Simulation summary

- Ge3As4 (Fd-3m): PBEsol conventional cell volume 1232 Å³, number of formula units Z 8
- platinum nickel silicide PtNiSi2 (Pmc21, no. 26): HSE06 cell volume V 106.6 Å³, number of formula units Z 2
- bismuth(III) arsenate (P21/c, no. 14): r²SCAN+rVV10 unit cell volume 318.5 Å³, number of atoms in the cell 24
- barium copper oxide BaCuO4 (P-1, no. 2): r²SCAN cell volume (Z = 2) 171.6 Å³
- lutetium silicide Lu5Si3 (P63/mcm, no. 193): PET-OMATPES (a learned potential that was trained on r²SCAN), at its own relaxed structure and not DFT's volume of the conventional unit cell (16 atoms) 357.3 Å³
- actinium gallium aluminum hydride AcGaAlH (P3m1, no. 156): r²SCAN volume of the conventional unit cell (4 atoms) 79.64 Å³
- NbP2 (C2/m): PBEsol unit cell volume 187.3 Å³, number of atoms in the cell 12
- ordered Mg0.75Zn0.25O (Imm2, no. 44): r²SCAN+D3(BJ) cell volume (16 atoms) 175.0 Å³